Simulation summary

| Compound | Space group | Functional | Result |
|---|---|---|---|
| ZrSn3Se8 | P2/m | r2SCAN+D3(BJ) | unit cell volume (Z = 1) 314.6 Å³; volume per atom 26.21 Å³ |
| tetragonal Ni2CoSi2 | I4/mmm, #139 | PBEsol | volume of the unit cell (Z = 2) 118.3 Å³ |
| rhombohedral Sn2ZnCdO6 | R3, #146 | r2SCAN | unit cell volume (hexagonal axes) 366.9 Å³; number of formula units Z 3 |
| alpha-lanthanum metaborate | - | r2SCAN+rVV10 | cell volume (40 atoms) 417.6 Å³ |
| tetragonal Ga3In2Sb5 | I-4m2, #119 | AM05 | unit cell volume 624.0 Å³; number of formula units Z 2 |
| SnSi3 | P-4m2 | PBEsol | unit cell volume 92.92 Å³; number of atoms in the cell 4 |
| hexagonal Al3RhZr3Ge2 | P-62m, #189 | PBEsol | unit cell volume (Z = 1) 152.8 Å³ |
| trigonal Ni7IrSi4 | P-3m1, #164 | PET-OMat-S (machine-learned potential) | cell volume V (Z = 1) 135.5 Å³ |
| tetragonal SnPt15Mg4 | P4/mmm, #123 | r2SCAN | cell volume V 307.6 Å³; number of formula units Z 1 |
| cubic AlAuTi | F-43m, #216 | rSCAN | unit cell volume (Z = 4) 223.1 Å³ |
| CaLa2TiO6 | C2/m | HSE06 | unit cell volume (20 atoms) 270.3 Å³ |
| tetragonal Tc4ScAs2 | P4_2/mnm, #136 | r2SCAN | unit cell volume (Z = 2) 221.1 Å³ |
| rhombohedral Sc2SnTe4 | R-3m, #166 | rev-vdW-DF2 | cell volume V (hexagonal axes, Z = 3) 673.3 Å³ |
| trigonal Ru7Ti2Ta3 | P-3m1, #164 | PET-OMat-S (machine-learned potential) | cell volume (12 atoms) 190.3 Å³ |
| tetragonal SnIn3Cu12 | P4/mmm, #123 | SevenNet-l3i5 (machine-learned potential) | cell volume V 230.3 Å³; number of formula units Z 1 |
| GeO2 | I-43m | PBE | unit-cell volume 744.5 Å³; number of atoms in the cell 36 |
| monoclinic PbSnGe7Si | Cm, #8 | r2SCAN | unit-cell volume 505.4 Å³; number of atoms in the cell 20 |
| rhombohedral In3C2 | R-3m, #166 | r2SCAN | volume of the unit cell (hexagonal axes, 15 atoms) 241.8 Å³; volume per atom 16.12 Å³ |
| cubic Al4ZnMgO8 | F-43m, #216 | LDA | cell volume V 514.8 Å³; number of formula units Z 4; volume per atom 9.192 Å³ |
| rhombohedral NiGa2O4 (nickel gallium oxide) | R3m, #160 | PET-OMat-S (machine-learned potential) | volume of the conventional unit cell (hexagonal axes, 42 atoms) 447.5 Å³ |
| tetragonal NiCoRuSi6 | I4mm, #107 | PET-OMat-S (machine-learned potential) | unit-cell volume 248.2 Å³; number of atoms in the cell 18; volume per atom 13.79 Å³ |
| hexagonal InNi2Zr | P6_3/mmc, #194 | MACE-MPA-0 (machine-learned potential) | unit cell volume 130.4 Å³; number of atoms in the cell 8 |
| CdIn2SnO6 | P-6m2 | MACE-MPA-0 (machine-learned potential) | conventional cell volume (Z = 1) 144.5 Å³; volume per atom 14.45 Å³ |
| tetragonal Ru2CaAs2 | I4/mmm, #139 | r2SCAN | cell volume 181.0 Å³; number of formula units Z 2; volume per atom 18.10 Å³ |
| trigonal U2SbN2 | P-3m1, #164 | HSE06 | cell volume 94.77 Å³; number of atoms in the cell 5 |
| monoclinic C8H7O2RbTe | P2_1/c, #14 | r2SCAN+rVV10 | unit cell volume 956.1 Å³; number of atoms in the cell 76; volume per atom 12.58 Å³ |
| anhydrite II (anhydrous calcium sulfate) | - | r2SCAN | conventional cell volume 304.7 Å³; number of formula units Z 4; volume per atom 12.70 Å³ |
| monoclinic MoY2O6 | P2/c, #13 | r2SCAN+U | unit cell volume 446.0 Å³; number of formula units Z 4 |
| monoclinic InSbSTe2 | C2/m, #12 | r2SCAN+D3(BJ) | volume of the conventional unit cell 589.0 Å³; number of formula units Z 4 |
| monoclinic Na2S2O7 (sodium pyrosulphate) | C2, #5 | r2SCAN | unit-cell volume (Z = 2) 295.2 Å³ |
| rhombohedral RbGeBr3 (rubidium germanium tribromide) | R3m, #160 | HSE06+D3 | unit cell volume (hexagonal axes) 498.4 Å³; number of atoms in the cell 15 |
| tetragonal AlZr2Hf | P4/mmm, #123 | PBEsol | unit cell volume 80.32 Å³; number of atoms in the cell 4 |